zinc-blende ZnTe(110)/cubic GaSb(110) interface / r²SCAN+rVV10 / work of separation (WoS) 1.07 J/m² / shortest cross-interface distance d_min 2.60 Å / potential energy step across the interfacial dipole layer 0.03 eV
P21/m ZrSe3(001) on I41/amd HfSiO4(101) / r²SCAN+rVV10 / work of interfacial separation 0.51 J/m² / shortest film–substrate distance 2.97 Å / dipole potential step across the interface -0.56 eV
Ba2MnCu2 (P3m1) / r²SCAN+rVV10 (remark: the magnetic order is undecided) / magnetic moment 0.8 Bohr magnetons per atom
V2MnCo (P4/mmm) / DFT-r2SCAN / V/N 12 A^3/atom